Simulation summary

| Crystal | Symmetry | Method | Remark | Result |
|---|---|---|---|---|
| BaCdLa2O5 | Immm | GGA-PBEsol | - | unit cell volume 299.7 Å³; number of formula units Z 2 |
| trigonal TaZr3Si2 | #164 | SG4 | - | unit cell volume (6 atoms) 107.1 Å³ |
| RaO | P63mc | HSEsol | - | unit cell volume 109.7 Å³; number of atoms in the cell 4 |
| La4Ti3O12 | P-1 | r²SCAN | - | unit cell volume 247.2 Å³; number of atoms in the cell 19 |
| BaPtAs2 | P2/m | HISS+SOC | - | unit cell volume 101.1 Å³; number of atoms in the cell 4; volume per atom 25.29 Å³ |
| orthorhombic MgScO4B | #26 | r²SCAN | - | unit cell volume (28 atoms) 286.7 Å³; volume per atom 10.24 Å³ |
| tetragonal ZnMn2Sc3 | #123 | HSE | doubtful | unit cell volume (Z = 1) 121.1 Å³; volume per atom 20.18 Å³ |
| tetragonal RhPdYGe2 | #119 | GGA-PBEsol | - | unit cell volume (Z = 2) 173.4 Å³ |
| hexagonal Hf2SiB6 | #191 | GGA-PBEsol | - | unit cell volume 85.82 Å³; number of formula units Z 1 |
| SrTe2 | C2/c | r²SCAN | - | unit cell volume 445.8 Å³; number of atoms in the cell 12; volume per atom 37.15 Å³ |
| tetragonal SnMg3Se4 | #121 | r²SCAN | - | unit cell volume (Z = 2) 461.9 Å³; volume per atom 28.87 Å³ |
| orthorhombic Pd3Ni2Rh4 | #71 | MACE-MPA-0 (machine-learned potential) | - | unit cell volume 251.4 Å³; number of atoms in the cell 18 |
| monoclinic CuBa2TeO6 | #12 | revPBE+D3 | - | unit cell volume 581.2 Å³; number of formula units Z 4 |
| tetragonal Ga4CuAg | #123 | r²SCAN | - | unit cell volume 104.7 Å³; number of formula units Z 1; volume per atom 17.45 Å³ |
| monoclinic AcNaSiSe4 | #11 | r2SCAN+rVV10 | - | unit cell volume 387.0 Å³; number of atoms in the cell 14 |
| Sn2O(CN2) | Pccn | r²SCAN | - | unit cell volume 410.2 Å³; number of atoms in the cell 24; volume per atom 17.09 Å³ |
| trigonal AlGaPSb | #156 | PET-OMAD-S (machine-learned potential) | - | unit cell volume 97.59 Å³; number of atoms in the cell 4 |
| SrSnS3 | R-3 | r2SCAN+rVV10 | - | unit cell volume (hexagonal axes, Z = 6) 769.8 Å³; volume per atom 25.66 Å³ |
| rhombohedral Mg2AsI | #160 | PET-OMAD-S (machine-learned potential) | - | unit cell volume (hexagonal axes) 373.9 Å³; number of atoms in the cell 12 |
| cubic AlPt2Sc | #225 | GGA-PBEsol | - | unit cell volume (16 atoms) 252.3 Å³ |
| monoclinic Al4GaAs2Sb3 | #8 | HSE | - | unit cell volume 531.4 Å³; number of formula units Z 2 |
| cubic GaFe3B | #221 | GGA-PBEsol | - | unit cell volume 54.02 Å³; number of atoms in the cell 5 |
| monoclinic Zn2Cd3MgTe4S2 | #8 | HSE | - | unit cell volume (24 atoms) 702.3 Å³ |
| orthorhombic Sn3SiGe4C8 | #42 | GGA-PBEsol | - | unit cell volume 837.3 Å³; number of formula units Z 4 |
| hcp Tc | P63/mmc | PET-OMAD-S (machine-learned potential) | - | unit cell volume 27.99 Å³; number of atoms in the cell 2 |
| trigonal Ga6PAs5 | #156 | GFN1-xTB (tight binding) | - | unit cell volume (12 atoms) 285.5 Å³ |
| triclinic SnCuF6 | #2 | r2SCAN+U | - | unit cell volume 104.4 Å³; number of formula units Z 1 |
| monoclinic V3MoO8 | #12 | r²SCAN | - | unit cell volume 244.8 Å³; number of formula units Z 2; volume per atom 10.20 Å³ |
| orthorhombic Cd4STe3 | #25 | GGA-PBEsol | doubtful | unit cell volume (8 atoms) 252.9 Å³; volume per atom 31.61 Å³ |
| trigonal Zn2Au2AgCa | #164 | r²SCAN | - | unit cell volume (Z = 1) 114.7 Å³ |
| Ba6Al2O9 | I4/m | r2SCAN+rVV10 | - | unit cell volume 591.6 Å³; number of formula units Z 2; volume per atom 17.40 Å³ |
| Li3PSe4 | I-42m | HSE | - | unit cell volume (16 atoms) 367.2 Å³ |